{"formula": "Lu2MoN2O2", "sg": "P-6m2", "xc": "DFT (PBEsol)", "unit-cell volume [Å³]": 90.09, "number of atoms in the cell": 7, "volume per atom [Å³]": 12.87}
{"formula": "CuAgAsO3", "sg": "Pc", "xc": "HSE06 hybrid DFT", "unit-cell volume (Z = 4) [Å³]": 326.0}
{"formula": "CoC6N6H3", "sg": "P-31m", "xc": "r2SCAN meta-GGA", "unit-cell volume [Å³]": 198.9, "number of atoms in the cell": 16, "volume per atom [Å³]": 12.43}
{"formula": "TiSnO4", "sg": "I41/amd", "xc": "r2SCAN meta-GGA", "unit-cell volume (24 atoms) [Å³]": 289.8}
{"formula": "Li3Pd4Sb", "sg": "I4/mmm", "xc": "r²SCAN+rVV10", "unit-cell volume (16 atoms) [Å³]": 227.0}
{"formula": "SnHfO4", "sg": "P-421m", "xc": "DFT (PBEsol)", "unit-cell volume [Å³]": 148.4, "number of formula units Z": 2, "volume per atom [Å³]": 12.36}
{"formula": "U3Ni5Al19", "sg": "Cmcm", "xc": "r2SCAN meta-GGA", "unit-cell volume [Å³]": 1742, "number of formula units Z": 4, "volume per atom [Å³]": 16.13}
{"formula": "AlW3O8", "sg": "P-1", "xc": "r²SCAN+U", "unit-cell volume [Å³]": 256.3, "number of formula units Z": 2, "volume per atom [Å³]": 10.68}
{"formula": "MgS2", "sg": "Pa-3", "xc": "DFT (PBEsol)", "unit-cell volume (12 atoms) [Å³]": 222.9}
{"formula": "Cu2ZnO4", "sg": "Fd-3m", "xc": "r2SCAN meta-GGA", "unit-cell volume [Å³]": 565.0, "number of atoms in the cell": 56, "volume per atom [Å³]": 10.09}
{"formula": "Ti11Ge4N18", "sg": "C2/m", "xc": "r2SCAN meta-GGA", "unit-cell volume [Å³]": 709.5, "number of atoms in the cell": 66}
{"formula": "rock-salt KCl", "sg": "Fm-3m", "xc": "PET-MAD-S 1.6+D3(BJ) (machine-learned potential)", "unit-cell volume (Z = 4) [Å³]": 242.2, "volume per atom [Å³]": 30.27}
{"formula": "Ru3Co4Sn2", "sg": "P-3m1", "xc": "DFT (PBEsol)", "remark": "not the ground state", "unit-cell volume (9 atoms) [Å³]": 121.4}
{"formula": "Sc3N", "sg": "R-3c", "xc": "DFT (PBEsol)", "unit-cell volume (hexagonal axes) [Å³]": 419.2, "number of formula units Z": 6, "volume per atom [Å³]": 17.47}
{"formula": "Be3CdS2Se2", "sg": "R3m", "xc": "DFT (PBEsol)", "unit-cell volume (hexagonal axes) [Å³]": 429.3, "number of atoms in the cell": 24}
{"formula": "InAlSb2", "sg": "P-4m2", "xc": "PBEsol+SOC", "unit-cell volume [Å³]": 127.4, "number of formula units Z": 1, "volume per atom [Å³]": 31.85}